Computed values

According to r2SCAN with HSE06 band edges, a ScPd/O-terminated diamond(110) stack (remark: this method failed its lab check) has an n-SBH of 4.23 eV and a p-SBH of 1.06 eV.

According to r2SCAN with HSE06 band edges, an ErPt3/Si(100) stack (remark: this method failed its lab check; 4f levels left out) has an n-SBH of 0.57 eV and a p-SBH of 0.55 eV.

At the r2SCAN with HSE06 band edges level, a TaMoN/InGaP2(001) stack (remark: this method failed its lab check) shows an n-SBH of 0.69 eV and a p-SBH of 1.04 eV.

According to r2SCAN+rVV10 with HSE06 band edges, the Nb(110)/rock salt-structured KBr(001) interface has an n-SBH of 1.28 eV.

According to r2SCAN+rVV10 with HSE06 band edges, a tetragonal NbAs(103)/cubic GaP(110) Schottky contact, fit 2 (remark: this method failed a lab check: a barrier's change between two metals on one substrate) has an n-SBH of 1.12 eV and a p-SBH of 1.09 eV.

According to r2SCAN+rVV10 with HSE06 band edges, a CsCl-type NdCd(110)/orthorhombic InGaN2(100) [wurtzite (11-20)] Schottky contact (remark: this method failed a lab check: a barrier's change between two metals on one substrate; 4f levels left out) has an n-SBH of 0.358 eV and a p-SBH of 1.24 eV.

According to r2SCAN+rVV10 with HSE06 band edges, an orthorhombic Ru2Si(010)/cubic AlSb(110) Schottky contact (remark: this method failed a lab check: a barrier's change between two metals on one substrate) has an n-SBH of 0.821 eV and a p-SBH of 0.733 eV.

At the r2SCAN+rVV10 with HSE06 band edges level, Im-3m V(100) on Pm-3m BaZrO3(100) (remark: this method failed a lab check: a barrier's change between two metals on one substrate) shows an n-SBH of 1.08 eV and a p-SBH of 3.60 eV.

According to r2SCAN+rVV10 with HSE06 band edges, an orthorhombic Co2Si(100)/tetragonal Zn3P2(001) Schottky contact (remark: this method failed a lab check: a barrier's change between two metals on one substrate) has an n-SBH of 0.53 eV and a p-SBH of 0.64 eV.

According to r2SCAN+rVV10 with HSE06 band edges, a cubic RuAl(110)/cubic CuI(110) Schottky contact (remark: this method failed a lab check: a barrier's change between two metals on one substrate) has an n-SBH of 1.24 eV and a p-SBH of 1.32 eV.

At the r2SCAN+rVV10 with HSE06 band edges level, a hexagonal Ti2InN(0001)/hexagonal MoTe2(0001) Schottky contact (remark: this method failed a lab check: a barrier's change between two metals on one substrate) shows an n-SBH of 0.42 eV and a p-SBH of 0.78 eV.

At the r2SCAN+rVV10 with HSE06 band edges level, an α-Al(100)/tetragonal Cu2ZnSnSe4(100) Schottky contact (remark: this method failed a lab check: a barrier's change between two metals on one substrate) shows an n-SBH of 0.20 eV and a p-SBH of 0.57 eV.

According to r2SCAN+rVV10 with HSE06 band edges, the Co(0001)/spinel-structured MgAl2O4(001) interface has an n-SBH of 3.18 eV.

According to r2SCAN with HSE06 band edges, a Ta2AlC/4H-SiC(0001) stack (remark: this method failed its lab check) has an n-SBH of 0.28 eV and a p-SBH of 2.86 eV.

At the r2SCAN+rVV10 with HSE06 band edges level, a cubic Ir(100)/tetragonal ZrO2(001) Schottky contact, fit 2 (remark: this method failed a lab check: a barrier's change between two metals on one substrate) shows an n-SBH of 1.89 eV and a p-SBH of 3.80 eV.

According to r2SCAN+rVV10 with HSE06 band edges, an α-Al(110)/rhombohedral NaInS2(10-14) Schottky contact (remark: this method failed a lab check: a barrier's change between two metals on one substrate) has an n-SBH of 0.183 eV and a p-SBH of 2.62 eV.